Computed values

* Tl2Hf5N4 (R-3m): r²SCAN mean atomic volume 15 A^3/atom
* AlPt2SbZr2 (I-42d): r²SCAN B/G 2.14, longitudinal sound velocity 4.94 km/s, shear-wave speed c_s 2.65 km/s, average acoustic velocity 2.96 km/s, Θ_D 320 K, theoretical minimum κ_L 0.75 W m⁻¹ K⁻¹
* M-type GdTaO4 (C2/c), N substituting for O (3-fold site), 1 in 16: GGA-PBEsol substitution energy E_sub 5.4 eV
* S5Te2Zn7 (R3m): HSE mean atomic volume 22 A^3/atom
* F8Tl5Y (I-4): r²SCAN electron mass m* in the basal (ab) plane 2.1 m0, conduction-band effective mass along c 2.8 m0
* sphalerite (zinc sulfide), substitutional Fe impurity at the Zn site: r2SCAN with HSE06 band edges full width at half maximum of the emission band at 300 K for electron capture at charge +1 0.30 eV
* AsBa6Br3Se2 (C2/m): r2SCAN+rVV10 DOS(E_F) 0.34 per eV per atom
* gallium selenide (C2/m): r2SCAN+D3(BJ) lowest Γ-point phonon frequency excluding acoustic modes (imaginary reported as negative) 52.35 cm^-1
* AcH8La3 (Pm-3m): r²SCAN La 5d PDOS at E_F (states/eV/La atom) 0.75, La 4f PDOS at E_F (states/eV/La atom) 0.077, Ac 6d PDOS at E_F (states/eV/Ac atom) 0.66, Ac 5f PDOS at E_F (states/eV/Ac atom) 0.11, H 1s PDOS at E_F (states/eV/H atom) 0.006
* Al2CaO6Sn (R3): r2SCAN+D3(BJ) lowest Γ-point phonon frequency excluding acoustic modes (imaginary reported as negative) 186.1 cm^-1, mean electronic dielectric constant ε_∞ 3.632, n_∞ (orientational average) 1.906, extraordinary minus ordinary refractive index -0.067
* La2LiNbO6 (P21/c): GGA-PBEsol static dielectric constant ε_0 34
* CaLa4Ru (P21/m): r²SCAN mean atomic volume 36 A^3/atom
* Mo2NbW (Ama2): PET-OMat-S (machine-learned potential) transverse acoustic velocity v_T in polycrystalline form 2.585 km/s, elastic-constant Debye temperature T_D 338.1 K
* RhCuSb6 (C2/m): r2SCAN+rVV10 Rh 4d PDOS at E_F (states/eV/Rh atom) 0.37, Cu 3d PDOS at E_F (states/eV/Cu atom) 0.26, Sb 5s PDOS at E_F (states/eV/Sb atom) 0.062, Sb 5p PDOS at E_F (states/eV/Sb atom) 0.35
* beta-chromium arsenate, As 3d5/2 core level: r2SCAN+U core-level binding energy referenced to the VBM 43.91 eV
* C4NTi5 (R-3m), substitutional P impurity at the C site (site 2 of 2), on 1 of 16 sublattice sites: HSE substitution energy E_sub 1.5 eV
* Hf2CoCuSn2 (P-4m2): Slack's formula on r2SCAN's elastic constants lattice thermal conductivity estimated with the Slack equation at 300 K 19.3 W m⁻¹ K⁻¹
* Pmc21 ScAlN2(110) [wurtzite (10-10)] on R-3m NaLuS2(0001): r2SCAN+rVV10 with HSE06 band edges VBO (ScAlN2 relative to NaLuS2) -0.48 eV, CBO (ScAlN2 relative to NaLuS2) 0.49 eV
* Cu4InSc5 (P4/mmm): r²SCAN reflectivity (450 nm) 36 %, reflectivity (550 nm) 41 %, reflectivity (633 nm) 43 %, reflectivity (650 nm) 44 %
* Co3MnSe4 (P-4m2): r2SCAN+rVV10 theoretical lowest direct bandgap 0.92 eV
* ordered CaGe0.5Si0.5N2 (I-4), Si-site vacancy, chemical potentials set by the host's decomposition products: r2SCAN with HSE06 band edges energy of formation for net charge -3 with the electron chemical potential at the VBM 14.07 eV, energy of formation for net charge -4 with the electron chemical potential at the VBM 17.15 eV
* HfTaN2 (Pbcm): r²SCAN average Hf Bader charge 1.95 e, average Ta Bader charge 1.70 e, average N Bader charge -1.83 e
* AlCa2Ni6Si (R-3): r²SCAN Ni 3d electron count per atom (filled states) 9.0, mean energy of the filled nickel 3d states measured from the Fermi level -1.99 eV, Al 3p electron count per atom (filled states) 2.7, mean energy of the filled aluminum 3p states measured from the Fermi level -2.98 eV, Si 3p electron count per atom (filled states) 3.4, mean energy of the filled silicon 3p states measured from the Fermi level -3.83 eV
* CsGdMo2O8 (P2/c), at 600 K: r²SCAN cubic anharmonic force as a percentage of the harmonic force at classical thermal displacements 20, percentage share of four-phonon interactions in the scattering of heat-conducting phonons 23, Wigner coherence term as a percentage of total κ_L 52